First-principles data

crystal	symmetry	method	remark	result
Cs2CdZnP2	P-6m2, hexagonal	PET-OMat-S (machine-learned potential)	-	unit cell volume (6 atoms) 190.2 Å³; volume per atom 31.71 Å³
trirutile lithium hexafluorotitanate	-	r2SCAN meta-GGA	-	cell volume V (18 atoms) 189.7 Å³
Al6SbAs5	Cm	r2SCAN meta-GGA	-	unit cell volume (Z = 2) 594.2 Å³; volume per atom 24.76 Å³
D022 TaGa3	-	DFT (PBEsol)	-	volume of the conventional unit cell 123.1 Å³; number of formula units Z 2; volume per atom 15.39 Å³
Zr2CrMn2Fe	C2/m, monoclinic	SOGGA	doubtful	conventional cell volume 167.4 Å³; number of atoms in the cell 12
SrVSbO6	P1, triclinic	PET-OMat-S (machine-learned potential)	-	unit-cell volume 130.9 Å³; number of atoms in the cell 9
Cr2WMoN4	P-6m2	DFT (PBEsol)	-	cell volume 71.96 Å³; number of formula units Z 1; volume per atom 8.995 Å³
Ca2ThTe4	Cmmm, orthorhombic	r2SCAN meta-GGA	-	unit cell volume 522.1 Å³; number of atoms in the cell 14
hexagonal LiO	P63/mmc	HSE06 hybrid DFT	-	volume of the unit cell 64.14 Å³; number of atoms in the cell 8
Sc4RuAg3	P4/mmm	DFT-LDA	-	conventional cell volume 141.1 Å³; number of formula units Z 1
Ni5CuGa4	P4/mmm	PET-OMat-S (machine-learned potential)	-	conventional cell volume 121.3 Å³; number of atoms in the cell 10
Nb2Pd	I4/mmm, tetragonal	r2SCAN meta-GGA	-	unit-cell volume (6 atoms) 103.3 Å³; volume per atom 17.22 Å³
Sr2CaV2O7	Amm2, orthorhombic	r2SCAN meta-GGA	-	unit cell volume (48 atoms) 575.0 Å³
Cu2ScInO4	R-3m, rhombohedral	HSE06 hybrid DFT	-	volume of the unit cell (hexagonal axes) 635.7 Å³; number of atoms in the cell 48; volume per atom 13.24 Å³
Y6AlSnC2	Fm-3m	WC	-	cell volume (Z = 4) 903.2 Å³
Rb2CuAuC4	P-3m1, trigonal	r2SCAN meta-GGA	-	cell volume 252.8 Å³; number of formula units Z 1; volume per atom 31.60 Å³